{"formula": "triclinic K₂GeSe₃", "sg": "P1̄", "case": "point defect Al_Ge", "xc": "r2SCAN+rVV10 with HSE06 band edges", "remark": "further charges may be stable", "number of unpaired electrons per defect of charge 0": 1, "number of unpaired electrons per defect of charge -1": 0.00}
{"formula": "monoclinic La₅O₂NS₄", "sg": "C2/m", "case": "point defect Va_S, Wyck. 4i, x/a = 0.34, y/b = 0, z/c = 0.76", "xc": "r2SCAN with HSE06 band edges", "remark": "further charges may be stable", "number of unpaired electrons per defect of charge +2": 0.00, "number of unpaired electrons per defect of charge +1": 1, "number of unpaired electrons per defect of charge 0": 2}
{"formula": "polar orthorhombic ZrO₂", "case": "point defect Pt_Zr", "xc": "r2SCAN with HSE06 band edges", "number of unpaired electrons per defect of charge +2": 2, "number of unpaired electrons per defect of charge +1": 1, "number of unpaired electrons per defect of charge 0": 0.00, "number of unpaired electrons per defect of charge -1": 1, "number of unpaired electrons per defect of charge -2": 0.00, "number of unpaired electrons per defect of charge -4": 0.00}
{"formula": "rhombohedral AgCu₃O₂", "sg": "R3̄m", "case": "point defect Agᵢ", "xc": "r2SCAN with HSE06 band edges", "number of unpaired electrons per defect of charge +1": 0.00, "number of unpaired electrons per defect of charge 0": 1}
{"formula": "monoclinic Ag₂CdSiTeSe₃", "sg": "Cm", "case": "point defect Al_Si", "xc": "r2SCAN+rVV10 with HSE06 band edges", "number of unpaired electrons per defect of charge 0": 1, "number of unpaired electrons per defect of charge -1": 0.00}
{"formula": "10H-SiC", "sg": "P3m1", "case": "point defect B_C, Wyckoff position 1a (0, 0, 0.48)", "xc": "r2SCAN with HSE06 band edges", "number of unpaired electrons per defect of charge +1": 0.00, "number of unpaired electrons per defect of charge 0": 1, "number of unpaired electrons per defect of charge -1": 0.00}
{"formula": "zinc-blende GaN", "sg": "F-43m", "case": "Ga vacancy", "xc": "r2SCAN with HSE06 band edges", "number of unpaired electrons per defect of charge +3": 0.00, "number of unpaired electrons per defect of charge +1": 0.00, "number of unpaired electrons per defect of charge 0": 3, "number of unpaired electrons per defect of charge -1": 2, "number of unpaired electrons per defect of charge -2": 1, "number of unpaired electrons per defect of charge -3": 0.00}
{"formula": "rhombohedral ZnTiF₆", "sg": "R3̄", "case": "point defect Ta_Ti", "xc": "r2SCAN with HSE06 band edges", "remark": "further charges may be stable; Its formation energy is below zero at every Fermi level, so either the crystal takes up this defect in bulk, or a competing phase that would limit it isn't listed", "number of unpaired electrons per defect of charge +1": 0.00, "number of unpaired electrons per defect of charge 0": 1}
{"formula": "BiSc(BO3)2", "sg": "R-3", "case": "Pb on Bi's site", "xc": "r2SCAN with HSE06 band edges", "number of unpaired electrons per defect of charge +1": 0.00, "number of unpaired electrons per defect of charge 0": 1, "number of unpaired electrons per defect of charge -1": 0.00}
{"formula": "tetragonal MgBeSe₂", "sg": "I4̄2d", "case": "point defect Br_Se", "xc": "r2SCAN with HSE06 band edges", "remark": "further charges may be stable", "number of unpaired electrons per defect of charge +1": 0.00, "number of unpaired electrons per defect of charge 0": 1}
{"formula": "cubic NbRhGe", "sg": "F4̄3m", "case": "point defect Va_Ge", "xc": "r2SCAN with HSE06 band edges", "remark": "further charges may be stable", "number of unpaired electrons per defect of charge +2": 0.00, "number of unpaired electrons per defect of charge +1": 1}
{"formula": "monoclinic Zn₃O(SO₄)₂", "sg": "P2₁/m", "case": "point defect Oᵢ", "xc": "r2SCAN with HSE06 band edges", "number of unpaired electrons per defect of charge +2": 0.00, "number of unpaired electrons per defect of charge +1": 1, "number of unpaired electrons per defect of charge 0": 0.00, "number of unpaired electrons per defect of charge -1": 1, "number of unpaired electrons per defect of charge -2": 0.00}
{"formula": "tetragonal Ta₂FePtSn₂", "sg": "I4̄2d", "case": "point defect N_Sn", "xc": "r2SCAN with HSE06 band edges", "remark": "further charges may be stable", "number of unpaired electrons per defect of charge +1": 2, "number of unpaired electrons per defect of charge -1": 2, "number of unpaired electrons per defect of charge -3": 0.00}
{"formula": "tetragonal SiSe₂", "sg": "I4̄2d", "case": "point defect Si_Se", "xc": "r2SCAN+rVV10 with HSE06 band edges", "number of unpaired electrons per defect of charge +2": 0.00, "number of unpaired electrons per defect of charge +1": 1, "number of unpaired electrons per defect of charge 0": 0.00, "number of unpaired electrons per defect of charge -1": 1, "number of unpaired electrons per defect of charge -2": 0.00}
{"formula": "fibrous red phosphorus (P)", "case": "point defect Se_P, Wyck. 2i, x/a = 0.29, y/b = 0.37, z/c = 0.33", "xc": "r2SCAN+rVV10 with HSE06 band edges", "number of unpaired electrons per defect of charge +1": 0.00, "number of unpaired electrons per defect of charge 0": 1, "number of unpaired electrons per defect of charge -1": 0.00}
{"formula": "Ba2GeS4", "sg": "Pnma", "case": "Fe on Ge's site", "xc": "r2SCAN+rVV10 with HSE06 band edges", "remark": "The perfect crystal gains by a distortion that a defect or a carrier set off in another calculation, so it is probably unstable at 0 K, and these numbers are for the undistorted form", "number of unpaired electrons per defect of charge +2": 2, "number of unpaired electrons per defect of charge +1": 3, "number of unpaired electrons per defect of charge 0": 4, "number of unpaired electrons per defect of charge -1": 5, "number of unpaired electrons per defect of charge -2": 4}
{"formula": "TiFeRhAl", "sg": "F-43m", "case": "Ti vacancy", "xc": "r2SCAN with HSE06 band edges", "number of unpaired electrons per defect of charge +1": 3, "number of unpaired electrons per defect of charge 0": 0.00, "number of unpaired electrons per defect of charge -2": 0.00}
{"formula": "tetragonal Sr₂MgWO₆", "case": "point defect Li_Mg", "xc": "r2SCAN with HSE06 band edges", "number of unpaired electrons per defect of charge +2": 1, "number of unpaired electrons per defect of charge +1": 0.00, "number of unpaired electrons per defect of charge -1": 0.00}
{"formula": "Be2PN3", "sg": "Cmc21", "case": "interstitial Cu", "xc": "r2SCAN with HSE06 band edges", "number of unpaired electrons per defect of charge +3": 2, "number of unpaired electrons per defect of charge +2": 1, "number of unpaired electrons per defect of charge +1": 0.00, "number of unpaired electrons per defect of charge 0": 1, "number of unpaired electrons per defect of charge -1": 0.00}
{"formula": "alpha-Si₃N₄", "case": "point defect Znᵢ", "xc": "r2SCAN with HSE06 band edges", "remark": "further charges may be stable", "number of unpaired electrons per defect of charge +2": 0.00, "number of unpaired electrons per defect of charge +1": 1, "number of unpaired electrons per defect of charge 0": 0.00, "number of unpaired electrons per defect of charge -2": 0.00}
{"formula": "chalcopyrite-type BeSiP₂", "case": "point defect Va_Be", "xc": "r2SCAN with HSE06 band edges", "remark": "further charges may be stable", "number of unpaired electrons per defect of charge +2": 0.00, "number of unpaired electrons per defect of charge -1": 1, "number of unpaired electrons per defect of charge -2": 0.00}
{"formula": "hexagonal Ba₃Sr₃Sb₂N₂", "sg": "P6₃/mmc", "case": "point defect Va_N", "xc": "r2SCAN+rVV10 with HSE06 band edges", "remark": "further charges may be stable", "number of unpaired electrons per defect of charge +3": 0.00, "number of unpaired electrons per defect of charge +2": 1, "number of unpaired electrons per defect of charge +1": 0.00}
{"formula": "Ag6Mo10O33", "sg": "P-1", "case": "Sr on Ag's site, site 2i at 0.16 0.48 0.21", "xc": "r2SCAN with HSE06 band edges", "remark": "further charges may be stable", "number of unpaired electrons per defect of charge +1": 0.00, "number of unpaired electrons per defect of charge 0": 1}
{"formula": "Dy2O3", "sg": "Ia-3", "case": "interstitial C", "xc": "r2SCAN with HSE06 band edges", "number of unpaired electrons per defect of charge +4": 0.00, "number of unpaired electrons per defect of charge +3": 1, "number of unpaired electrons per defect of charge +2": 0.00, "number of unpaired electrons per defect of charge +1": 1, "number of unpaired electrons per defect of charge 0": 2, "number of unpaired electrons per defect of charge -1": 1}
{"formula": "monoclinic GeSi₂As₃", "sg": "C2/m", "case": "point defect Va_Ge", "xc": "r2SCAN+rVV10 with HSE06 band edges", "remark": "further charges may be stable", "number of unpaired electrons per defect of charge 0": 0.00, "number of unpaired electrons per defect of charge -1": 1, "number of unpaired electrons per defect of charge -2": 0.00}
{"formula": "BaV2TeO8", "sg": "P21/c", "case": "O vacancy, site 4e at 0.37 0.54 0.95", "xc": "r2SCAN with HSE06 band edges", "remark": "further charges may be stable", "number of unpaired electrons per defect of charge +2": 0.00, "number of unpaired electrons per defect of charge +1": 1}
{"formula": "chernovite (YAsO₄)", "case": "point defect Zr_Y", "xc": "r2SCAN with HSE06 band edges", "number of unpaired electrons per defect of charge +1": 0.00, "number of unpaired electrons per defect of charge 0": 1, "number of unpaired electrons per defect of charge -1": 0.00}
{"formula": "M-type LuTaO₄", "case": "point defect Luᵢ", "xc": "r2SCAN with HSE06 band edges", "number of unpaired electrons per defect of charge -3": 0.00}
{"formula": "rhombohedral ordered Mg₀.₂Cd₀.₈Te", "sg": "R3m", "case": "point defect In_Cd, Wyckoff position 3a (0, 0, 0.2)", "xc": "r2SCAN+rVV10 with HSE06 band edges", "remark": "further charges may be stable", "number of unpaired electrons per defect of charge +1": 0.00, "number of unpaired electrons per defect of charge 0": 1}
{"formula": "AgAlSiSe4", "sg": "I-4", "case": "Sr on Ag's site", "xc": "r2SCAN+rVV10 with HSE06 band edges", "number of unpaired electrons per defect of charge +1": 0.00, "number of unpaired electrons per defect of charge 0": 1, "number of unpaired electrons per defect of charge -1": 0.00}
{"formula": "monoclinic TiSi₂O₆", "sg": "C2/c", "case": "point defect F_O, 8f site, fractional coordinates 0.14, 0.24, 0.22", "xc": "r2SCAN with HSE06 band edges", "remark": "further charges may be stable", "number of unpaired electrons per defect of charge +1": 0.00, "number of unpaired electrons per defect of charge 0": 1}
{"formula": "tetragonal BaLa₂PtO₅", "sg": "P4/mbm", "case": "point defect La_Pt", "xc": "r2SCAN with HSE06 band edges", "remark": "further charges may be stable", "number of unpaired electrons per defect of charge +1": 0.00, "number of unpaired electrons per defect of charge 0": 1}